Calculated properties

At the hybrid DFT (HSE06) level, interfacial N-site P in the In0.25Ga0.75N/GaN(0001) heterostructure (2.85×10¹⁴ atoms/cm²) shows an energy relative to the main interface site (in place of N, in the interior of GaN) of 0.40 eV, an energy relative to the main interface site (in place of N, in the first atomic layer of In0.25Ga0.75N) of 0.00 eV and an energy relative to the main interface site (in place of N, in the interior of In0.25Ga0.75N) of 0.13 eV.